First-principles data

| crystal | symmetry | functional | ΔEf [eV atom⁻¹] |
|---|---|---|---|
| YNiSi | P-6m2 | DFT-PBEsol | -0.83 |
| Ti2Zr2CN3 | R-3m | rev-vdW-DF2 | -1.71 |
| LiIn2SnBr5 | Cmc21 | r²SCAN+rVV10 | -0.97 |
| Rb6I5Cl | C2/m | r²SCAN+rVV10 | -1.79 |